| formula | space group | system | method | net spin moment [μB per atom] |
|---|---|---|---|---|
| W$_4$Fe$_3$ intermetallic | P6/mmm | - | r2SCAN | 0.00 |
| Co2PtNi | I4/mmm | -2% biaxial strain in the (100) plane | HSE06 | 1.35 |
| Nb$_2$CrFe$_3$ intermetallic | P6$_3$/mmc | +1.2% uniaxial strain along [0001] | HISS | 1.24 |
| TiNiPdPt intermetallic | I$\bar{4}$m2 | - | r2SCAN | 0.05 |
| PtSnO (platinum tin oxide) | P4/nmm | - | r2SCAN+rVV10 | 0.00 |
| LaY$_2$In intermetallic | P4/mmm | - | r2SCAN | 0.00 |
| ZrWCoSi$_2$ (zirconium tungsten cobalt silicide) | I$\bar{4}$m2 | -1.5% biaxial strain in the (110) plane | PBEsol | 0.20 |
| Ti$_2$NbC$_2$N | P$\bar{3}$m1 | - | r2SCAN | 0.00 |
| Cs$_2$Ni$_3$Se$_4$ (cesium nickel selenide) | Ibam | - | r2SCAN | 0.00 |
| Au$_7$InGa$_3$Rh$_3$O$_{14}$ | P6$_3$ | - | r2SCAN | 0.00 |
| NaLiFe$_2$Sn$_4$O$_{12}$ | C2 | - | r2SCAN+U | 0.00 |
| Cu$_2$MgTiO$_4$ (copper magnesium titanium oxide) | P2/c | - | r2SCAN | 0.00 |
| VMnPtGa intermetallic | F$\bar{4}$3m | - | r2SCAN | 0.29 |
| Ca$_2$Pd$_6$B (calcium palladium boride) | Fm$\bar{3}$m | - | r2SCAN | 0.00 |
| Sr$_2$VCl$_6$ (strontium vanadium chloride) | P2$_1$/c | - | r2SCAN+U+rVV10 | 0.33 |
| WCrNi$_6$ intermetallic | Pmm2 | +2% uniaxial strain along [010], other dimensions held | vdW-DF2 | 0.00 |
| Cs$_3$Cu$_2$NpBr$_9$ (cesium copper neptunium bromide) | P$\bar{3}$m1 | - | r2SCAN+U+rVV10 | 0.20 |
| Sc$_5$Ir$_2$Ga$_5$ intermetallic | Immm | - | r2SCAN | 0.00 |
| Rb$_3$Pt$_2$O$_4$ (rubidium platinum oxide) | Cmcm | - | r2SCAN | 0.00 |
| YTa$_2$Fe$_9$ intermetallic | R$\bar{3}$m | - | r2SCAN | 1.53 |
| HfFeRhAl intermetallic | F$\bar{4}$3m | (110) face, 4.3 Å film | PBEsol+SOC | 0.25 |
| Co$_4$Ga$_3$Ge (cobalt gallium germanide) | R3 | - | r2SCAN | 0.40 |
| X2-Y2SiO5 | C2/c | - | PBE0 | 0.00 |
| GdCu$_2$In intermetallic | - | slab cut parallel to the (110) plane, about 9 Å thick, with Ti for the outermost Gd | PBEsol | 0.88 |
| Os$_2$TiAl intermetallic | P6$_3$/mmc | - | r2SCAN | 0.00 |
| Ca$_5$Zn$_2$Al intermetallic | I4/mcm | - | r2SCAN | 0.00 |
| UCu$_2$P$_2$O$_{10}$ | C2/m | - | HSE06 | 0.00 |
| VMn2Ni9 | P4/mmm | - | r2SCAN | 0.00 |
| Zr$_3$Fe$_5$Al intermetallic | C2/m | - | r2SCAN | 0.86 |
| Rb$_2$ZnF$_5$ (rubidium zinc fluoride) | P4/mmm | - | r2SCAN | 0.00 |
| Ca$_2$La$_2$Y$_3$ intermetallic | Cmmm | - | r2SCAN | 0.00 |
| Ga7Al8SiSb16 | P1 | - | HSEsol | 0.00 |